[r2SCAN+D3(BJ)-ATM] SrHgPI (Pmm2) (remark: doubtful): harmonic mean of the directional hole effective masses = 0.688 mₑ